Simulation summary

formula & theory & remark & result \\
\hline
tetragonal SnO$_{2}$(101) covered by trigonal TiS$_{2}$(0001) & r2SCAN+rVV10 & - & work of separation W$_{sep}$ 0.400 J/m2; shortest distance across the interface 2.89 Å; interfacial dipole -0.511 eV \\
tetragonal AgGaSe$_{2}$(110) covered by tetragonal CdSiAs$_{2}$(110) & r2SCAN+rVV10 & - & ideal work of separation 1.23 J/m2; minimum film–substrate interatomic distance 2.34 Å; interfacial dipole -0.17 eV \\
Sn(100) in contact with IrSi(010) & r2SCAN+rVV10 & - & work of separation W$_{sep}$ 2.18 J/m2; θ$_{c}$ 0 degrees; separation between the metal and substrate slabs 2.07 Å \\
chalcopyrite CaGeN$_{2}$(001) covered by TiO$_{2}$(112) [I4$_{1}$/amd] & r2SCAN+rVV10 & - & work of separation W$_{sep}$ 2.43 J/m2; shortest distance across the interface 1.80 Å; interfacial dipole 1.19 eV \\
Mo(110) on TiO2-ended SrTiO3(001) (cubic perovskite structure) & r2SCAN+rVV10 & this method failed a lab check: a work of adhesion's change between two substrates & work of separation W$_{sep}$ 2.17 J/m2; adhesion work (no more than twice the surface energy of the metal) 2.17 J/m2; θ$_{c}$ 111 degrees \\
cubic Ca$_{3}$BiN(110) covered by cubic CdSe(110) & r2SCAN+rVV10 & - & work of separation W$_{sep}$ 0.90 J/m2; shortest distance across the interface 2.18 Å \\
orthorhombic Ca$_{2}$SnO$_{4}$(010) covered by rhombohedral Cs$_{2}$O(0001) & r2SCAN+rVV10 & - & work of separation W$_{sep}$ 0.59 J/m2; shortest distance across the interface 2.26 Å; interfacial dipole -1.58 eV \\
tetragonal BaHfN$_{2}$(001) covered by hexagonal Ho(10-10) & r2SCAN+rVV10 & this method failed a lab check: work of separation & work of separation W$_{sep}$ 1.31 J/m2 \\
cubic LaAlO$_{3}$(110) covered by rhombohedral Bi(0001) & r2SCAN+rVV10 & this method failed a lab check: work of separation & work of separation W$_{sep}$ 0.40 J/m2 \\
P63mc MgTe(11-20) on Cmcm La3TaO7(100) & r2SCAN+rVV10 & - & work of separation W$_{sep}$ 1.25 J/m2; shortest distance across the interface 1.90 Å; interfacial dipole 3.65 eV \\
P21/m Zn3Mo2O9(001) on P2/c YTaO4(010) & r2SCAN+rVV10 & - & work of separation W$_{sep}$ 1.11 J/m2; shortest distance across the interface 2.22 Å; interfacial dipole -0.494 eV \\
hexagonal ZnO(11-20) covered by tetragonal Na$_{3}$PaF$_{8}$(001) & r2SCAN+rVV10 & - & work of separation W$_{sep}$ 0.76 J/m2; shortest distance across the interface 2.15 Å; interfacial dipole -3.17 eV \\
hexagonal Mg(10-11) covered by tetragonal TaMoN(001) & r2SCAN+rVV10 & - & work of separation W$_{sep}$ 1.66 J/m2; shortest distance across the interface 2.17 Å; work function of the film minus that of the substrate -1.16 eV \\
Fm-3m Ag(111) on Pm-3n Nb3Au(111) & r2SCAN+rVV10 & - & work of separation W$_{sep}$ 2.83 J/m2; shortest distance across the interface 2.72 Å; work function of the film minus that of the substrate 0.679 eV \\
tetragonal TiAl$_{3}$(101) covered by delafossite PtCoO$_{2}$(0001), lattice match 2 & r2SCAN+rVV10 & - & work of separation W$_{sep}$ 6.28 J/m2; shortest distance across the interface 2.33 Å; work function of the film minus that of the substrate 0.844 eV \\
body-centered cubic W(100) covered by fcc Ni(100) & r2SCAN+rVV10 & - & work of separation W$_{sep}$ 5.36 J/m2; shortest distance across the interface 2.31 Å; work function of the film minus that of the substrate 0.661 eV \\
rhombohedral Ba$_{2}$PCl(10-14) covered by orthorhombic Ca$_{2}$Ge(100) & r2SCAN+rVV10 & - & work of separation W$_{sep}$ 1.05 J/m2; shortest distance across the interface 2.73 Å; interfacial dipole -0.226 eV \\
rhombohedral AlF$_{3}$(10-14) covered by orthorhombic ScAlN$_{2}$(110) [wurtzite (10-10)] & r2SCAN+rVV10 & - & work of separation W$_{sep}$ 2.46 J/m2; shortest distance across the interface 1.77 Å; interfacial dipole -5.05 eV \\
trirutile MgSb$_{2}$O$_{6}$(101) covered by cubic ZrMo$_{2}$(111) & r2SCAN+rVV10 & this method failed a lab check: work of separation & work of separation W$_{sep}$ 4.75 J/m2 \\
tetragonal PtS(110) covered by rhombohedral CuInO$_{2}$(01-12) & r2SCAN+rVV10 & - & work of separation W$_{sep}$ 0.83 J/m2; shortest distance across the interface 2.63 Å; interfacial dipole -0.72 eV \\
tetragonal TaO$_{2}$(110) covered by tetragonal Pt$_{2}$Si(101) & r2SCAN+rVV10 & - & work of separation W$_{sep}$ 1.55 J/m2; shortest distance across the interface 2.17 Å; work function of the film minus that of the substrate 1.18 eV \\
Ru(0001) in contact with WSi$_{2}$(110) & r2SCAN+rVV10 & this method failed its lab check & work of separation W$_{sep}$ 5.47 J/m2; adhesion work (no more than twice the surface energy of the metal) 5.47 J/m2; θ$_{c}$ 47 degrees \\
I4/mmm NbGa3(101) on R-3m B(11-20) & r2SCAN+rVV10 & this method failed a lab check: work of separation & work of separation W$_{sep}$ 2.98 J/m2 \\
orthorhombic SrCO$_{3}$(101) covered by rhombohedral ZnPtF$_{6}$(01-12) & r2SCAN+rVV10 & - & work of separation W$_{sep}$ 0.749 J/m2; shortest distance across the interface 1.97 Å; interfacial dipole 1.51 eV \\